Calculations on Ba3TiS5(001) deposited on RbMnF3(100) with r²SCAN+rVV10 with HSE06 band edges yield a valence offset (film less substrate) of 2.72 eV and a conduction offset (film less substrate) of -0.56 eV. Calculations on Nb2O5(100) deposited on SnO2(101) with r²SCAN+rVV10 with HSE06 band edges yield a valence offset (film less substrate) of 0.00 eV and a conduction offset (film less substrate) of 1.25 eV. Calculations on AlSb(111)A deposited on WSe2(0001), fit 2 with r²SCAN+rVV10 with HSE06 band edges yield a valence offset (film less substrate) of 0.717 eV and a conduction offset (film less substrate) of 0.855 eV. With hybrid DFT (HSE06), we obtain for CuInS2(101) deposited on AgAlS2(101), fit 2 (remark: this method missed its lab check) a valence offset (film less substrate) of 0.96 eV and a conduction offset (film less substrate) of -1.03 eV. With r²SCAN+rVV10 with HSE06 band edges, we obtain for ScAlN2(100) [wurtzite (11-20)] deposited on GeF2(101) a valence offset (film less substrate) of 1.97 eV and a conduction offset (film less substrate) of 1.04 eV. With r²SCAN+rVV10 with HSE06 band edges, we obtain for AgI(100) deposited on AgInTe2(001), fit 2 (remark: not checked against measurements) a valence offset (film less substrate) of -0.38 eV and a conduction offset (film less substrate) of 1.10 eV. With r²SCAN+rVV10 with HSE06 band edges, we obtain for HfO2(010) (Pbca) deposited on MgTiO3(01-12) a valence offset (film less substrate) of 0.64 eV and a conduction offset (film less substrate) of 1.39 eV. Calculations on CrN(100) deposited on Te(10-10) with r²SCAN+rVV10 with HSE06 band edges yield a valence offset (film less substrate) of -0.57 eV and a conduction offset (film less substrate) of 0.64 eV. Calculations on GeSe(001) deposited on SrH2(100) with r²SCAN+rVV10 with HSE06 band edges yield a valence offset (film less substrate) of 1.68 eV and a conduction offset (film less substrate) of -1.20 eV. Calculations on R-3m KErS2(0001) on Pnma YF3(101) with r²SCAN+rVV10 with HSE06 band edges (remark: 4f levels left out) yield a valence offset (film less substrate) of 7.90 eV and a conduction offset (film less substrate) of 0.786 eV. With r²SCAN+rVV10 with dielectric-dependent hybrid r²SCAN band edges, we obtain for AlP(110) deposited on Ga2AsP(112) [zincblende (110)], fit 2 (remark: not checked against measurements) a valence offset (film less substrate) of -1.05 eV and a conduction offset (film less substrate) of -0.35 eV. With r²SCAN+rVV10 with HSE06 band edges, we obtain for LaP(100) deposited on Na2Te(111) a valence offset (film less substrate) of 1.06 eV and a conduction offset (film less substrate) of -1.58 eV. Calculations on C2/m As2Te3(001) on I4/mmm BaO2(001) with r²SCAN+rVV10 with HSE06 band edges yield a valence offset (film less substrate) of 1.02 eV and a conduction offset (film less substrate) of -2.17 eV. Calculations on Sr2TiO4(001) deposited on SrTiO3(100) with r²SCAN+rVV10 with HSE06 band edges yield a valence offset (film less substrate) of -0.526 eV and a conduction offset (film less substrate) of -0.327 eV. Calculations on GeS2(001) deposited on ZnO(10-10) with r²SCAN+rVV10 with HSE06 band edges yield a valence offset (film less substrate) of -0.253 eV and a conduction offset (film less substrate) of 0.684 eV. Calculations on Imma MgB7(001) on Fm-3m SnF3(111) with r²SCAN+rVV10 with HSE06 band edges yield a valence offset (film less substrate) of 0.64 eV and a conduction offset (film less substrate) of -1.18 eV.